DFT results

* α-quartz silica (space group P3₂21, trigonal), Mg-on-Si substitution paired with a vacant O site: HSE06 (remark: the host may rearrange around Mg_Si–v_O(+2); a lower state of Mg_Si–v_O(+2) may be missing; Mg_Si–v_O(+2) may not be converged) net spin moment (charge +2) 0 μB
* bixbyite In2O3 (space group Ia-3), C on O's site next to Sn on In's site: HSE06 net spin moment (charge +2) 1 μB, net spin moment (charge 0) 1 μB
* alpha-alumina (space group R3̄c, rhombohedral), Ga-on-Al substitution paired with a Ge-on-Al substitution: HSE06 (remark: some electrons of Ga_Al–Ge_Al(-3) may be the host's own) net spin moment (charge -3) 0 μB
* orthorhombic hafnium oxide (space group Pca2₁, orthorhombic), Y-on-Hf substitution paired with an Y-on-Hf substitution: HSE06 (remark: the host may rearrange around Y_Hf–Y_Hf(+1)) net spin moment (charge +1) 1 μB
* 4H-SiC (space group P63mc), B on Si's site next to O on C's site: HSE06 net spin moment (charge +1) 0 μB, net spin moment (charge 0) 1 μB
* α-quartz germanium dioxide, Hf-on-Ge substitution paired with a P-on-Ge substitution: HSE06 (remark: the host may rearrange around Hf_Ge–P_Ge(-1)) net spin moment (charge -1) 0 μB
* HfZrO4 (space group Pc), Al on Hf's site next to Si on Hf's site, an ordered alloy: HSE06 (remark: some electrons of Al_Hf–Si_Hf(-3) may be the host's own) net spin moment (charge -3) 0 μB
* wurtzite AlN (space group P63mc), C on N's site next to Zn on Al's site: HSE06 (remark: another spin is within 0.1 eV) net spin moment (charge 0) 0 μB
* zinc oxide, N-on-O substitution paired with a Sn-on-Zn substitution: HSE06 net spin moment (charge +1) 0 μB
* monoclinic IGZO (space group P2/m, monoclinic), Si-on-Ga substitution paired with F at an interstitial site, an ordered alloy: HSE06 (remark: Si_Ga–F_i(0) can rearrange into a lower defect; Si_Ga–F_i can rearrange into a lower defect) net spin moment (charge 0) 0 μB